Computed values

## YSeO4Cl in No. 12
r2SCAN results
mean Bader charge (Y): 2.33 e
mean Bader charge (Se): 3.07 e
mean Bader charge (Cl): -0.73 e
mean Bader charge (O): -1.17 e

## Y-Cu-Al compound Y2Cu3Al5 in No. 72
r2SCAN results
mean Bader charge (Y): 1.64 e
mean Bader charge (Cu): -2.16 e
mean Bader charge (Al): 0.64 e